Calculations on monoclinic Li$_{2}$SO$_{4}$ with DFT (PBE) yield a volume of the conventional unit cell (28 atoms) of 352.5 Å³.

Calculations on Co$_{4}$W$_{2}$NbZrTa$_{4}$ (#38) with HSE06 hybrid DFT yield a volume of the conventional unit cell of 363.7 Å³ and a number of atoms in the cell of 24.

With DFT (PBEsol), we obtain for B2 PdBe a volume of the conventional unit cell of 21.91 Å³ and a number of formula units Z of 1.

Calculations on Au2SnSb (P-6m2) with TPSS yield a volume of the conventional unit cell of 94.19 Å³ and a number of formula units Z of 1.